Computed values

thallium(I) hexafluorosilicate in #225 | r2SCAN meta-GGA | cell volume V (36 atoms): 601.6 Å³
Zn8Sn3GeO16 in #8 | r2SCAN+D3(BJ) | cell volume V (56 atoms): 631.3 Å³
InGaAs2 in #74 | r2SCAN meta-GGA | cell volume V: 673.4 Å³ | number of atoms in the cell: 32
In7P5As2 in #119 | MACE-MPA-0+D3(BJ) (machine-learned potential) | cell volume V: 746.9 Å³ | number of atoms in the cell: 28
Ga2AlNAs2 in #164 | DFT (PBEsol) | cell volume V (Z = 1): 92.41 Å³
MoSbS4 in #143 | r2SCAN+rVV10 | cell volume V: 1561 Å³ | number of atoms in the cell: 72 | volume per atom: 21.68 Å³
Pt2V8O15 in #15 | r2SCAN meta-GGA | cell volume V: 1051 Å³ | number of atoms in the cell: 100
Co2Ga2GeSb in #160 | r2SCAN meta-GGA | cell volume V (hexagonal axes, Z = 3): 284.9 Å³
GdZnSi in #187 | DFT (PBEsol) | cell volume V: 58.17 Å³ | number of atoms in the cell: 3
Na4ZnP2 in #166 | r2SCAN meta-GGA | cell volume V (hexagonal axes, 21 atoms): 517.6 Å³ | volume per atom: 24.65 Å³
La4Th2Sn2C in #139 | r2SCAN+rVV10 | cell volume V (18 atoms): 511.2 Å³
rhombohedral barium titanium oxide | AM05 | cell volume V (hexagonal axes, 15 atoms): 193.6 Å³
Ba4La4Sb3As in Amm2 | PET-OMat-S (machine-learned potential) | cell volume V: 905.8 Å³ | number of formula units Z: 2 | volume per atom: 37.74 Å³
Sr3OSe2 in #164 | DFT (PBEsol) | cell volume V (Z = 1): 150.0 Å³ | volume per atom: 25.00 Å³
Pb2TiSnO6 in #225 | DFT (PBEsol) | cell volume V (Z = 4): 511.4 Å³ | volume per atom: 12.79 Å³
Ag3Al in #59 | DFT (PBEsol) | cell volume V: 129.6 Å³ | number of formula units Z: 2